DFT results

crystal; symmetry; method; bulk modulus [GPa]; shear modulus [GPa]; Young's modulus [GPa]
Sr2FeTiO6; P4/mmm; DFT (r2SCAN); 177; 112; 277